Simulation summary

ordered Mg0.5Zn0.5O (space group P-4m2) | PBEsol | cell volume V: 47.39 Å³ | number of atoms in the cell: 4 | volume per atom: 11.85 Å³